MACE-MPA-0 (machine-learned potential) gives L1₁-ordered PtCu (at 15 GPa) a volume of 13.1 Å³ per atom.
r2SCAN+rVV10 predicts that KTa$_{2}$S$_{4}$ in P2/m, no. 10 has a volume of 22.4 Å³ per atom.
GGA-PBEsol gives Sc$_{2}$ON in I4$_{1}$/amd, no. 141 a volume of 10.9 Å³ per atom.
GGA-PBEsol gives Zr2Mo12P7 in P-6 a volume of 14.9 Å³ per atom.